DFT results

GFN1-xTB (tight binding) run on Pb5SnSe6 [P-3m1] finished: unit cell volume = 303.7 Å³, number of formula units Z = 1, volume per atom = 25.31 Å³
PBEsol run on Pb4Hg2Se3Te3 [Cm] finished: cell volume V (24 atoms) = 691.5 Å³
AM05 run on CsKTl2Pb2 [P4mm] finished: conventional cell volume = 237.4 Å³, number of atoms in the cell = 6, volume per atom = 39.56 Å³
SevenNet-l3i5 (machine-learned potential) run on Ta2WReP4 [P-6m2] finished: volume of the unit cell (8 atoms) = 122.3 Å³, volume per atom = 15.28 Å³